Within r²SCAN+D4, CuBr (cuprous bromide) in I4/m, #87 is found to have a cell volume (16 atoms) of 323.8 Å³.

ordered Ta<sub>0.5</sub>Nb<sub>0.5</sub>As<sub>0.5</sub>P<sub>0.5</sub> in Cm, #8 was studied in r²SCANh, where its cell volume (16 atoms) equals 264.3 Å³ and its volume per atom equals 16.52 Å³.

Co<sub>3</sub>Fe<sub>5</sub> in P4/mbm, #127 was studied in DFT (r2SCAN), where its cell volume equals 364.5 Å³, its number of formula units Z equals 4 and its volume per atom equals 11.39 Å³.

Within vdW-DF2, BaTaAs2 in P63/mmc is found to have a cell volume of 215.8 Å³ and a number of atoms in the cell of 8.

Within DFT (r2SCAN), Cu<sub>4</sub>Ba<sub>2</sub>Li<sub>5</sub> in R3m, #160 is found to have a cell volume (hexagonal axes) of 826.6 Å³ and a number of formula units Z of 3.

Within DFT (r2SCAN), Gd<sub>2</sub>KH<sub>2</sub>S<sub>2</sub> in P6<sub>3</sub>/mmc, #194 is found to have a cell volume of 283.5 Å³ and a number of formula units Z of 2.

Al<sub>7</sub>N<sub>2</sub>P<sub>2</sub>As<sub>3</sub> in Cm, #8 was studied in DFT (PBEsol), where its cell volume (Z = 2) equals 496.1 Å³.

Co<sub>6</sub>NiTi in I4/mmm, #139 was studied in EAM (force field), where its cell volume (Z = 2) equals 190.2 Å³.

Within DFT (PBEsol), ScInSb2Te6 in Imm2 is found to have a cell volume of 605.5 Å³ and a number of formula units Z of 2.

NbNi6Ga in P4/mmm was studied in MACE-MPA-0 (machine-learned potential), where its cell volume equals 95.47 Å³ and its number of formula units Z equals 1.

Within DFT (r2SCAN), Zn3Cd2HgTe6 in Cm is found to have a cell volume of 764.5 Å³ and a number of formula units Z of 2.

Within DFT (PBEsol), Bi<sub>4</sub>Mg<sub>2</sub>SrBa<sub>2</sub> in C2/m, #12 is found to have a cell volume of 619.2 Å³ and a number of formula units Z of 2.